Calculated properties

Calculations on the (10-11) surface of delta′-NbN [P63/mmc] (ending in half a plane of N over Nb) with r²SCAN yield an outward displacement of the outermost N atoms relative to the slab centre of -0.23 Å.
Calculations on monoclinic KHgMnCl₅ [C2/c] with r²SCAN+U+rVV10 yield an E_hull of 59 meV per atom, a mass density of 3.55 g cm⁻³ and an E_form (SOC) of -1.424 eV per atom.